DFT results

AMSET (on r2SCAN's bands) gives ordered ZnGe0.5Si0.5As2 (space group I-4, #82) (wavelength: 630, thickness: 500, diameter: 5, bias: 0, gap: HSE06, bands: semilocal) a mobility of electrons in the photodiode of 1492.7 cm²/(V s) and a mobility of holes in the photodiode of 445.3 cm²/(V s).